{"formula": "Ga3Ni3Si4(111)", "sg": "Im-3m", "case": "spin polarization neglected", "xc": "r2SCAN meta-GGA", "work function [eV]": 4.54}
{"formula": "Fe4Ni15W", "sg": "P4/mmm", "xc": "r2SCAN meta-GGA", "calculated band gap [eV]": 0.00}